Calculated properties

Within r²SCAN, BaAu2Al2 (I4/mmm) is found to have a theoretical band gap in the presence of spin-orbit coupling of 0.00 eV. ZnGa4As4S (R3m) was studied in r²SCAN (remark: signs depend on the cell's orientation), where its linear electro-optic coefficient r33 equals 2.59 pm/V, its linear electro-optic coefficient r22 equals -2.00 pm/V, its linear electro-optic coefficient r51 equals -1.33 pm/V and its linear electro-optic coefficient r13 equals -1.31 pm/V. Within r2SCAN+rVV10, CdTl₂Br₂Cl₂ (Ama2, no. 40) is found to have a hole effective mass along the c axis of 0.80 m_e, a hole effective mass along b of 0.88 m_e and a m_h* along a of 1.3 m_e. Within r²SCAN, Ag2HgTcF8 (P2/m) is found to have a F 2p orbital occupancy per atom of 5.6 and a fluorine 2p band centre (filled states only, valence band top at zero) of -4.55 eV.